We ran r2SCAN on Lu5Co4Si14 in P21/c and found that its Fermi-level DOS projected onto Lu 5d orbitals (per eV per Lu atom) is 0.40, its Fermi-level DOS projected onto Lu 4f orbitals (per eV per Lu atom) is 0.003, its Fermi-level DOS projected onto Co 3d orbitals (per eV per Co atom) is 0.47 and its Fermi-level DOS projected onto Si 3p orbitals (per eV per Si atom) is 0.13.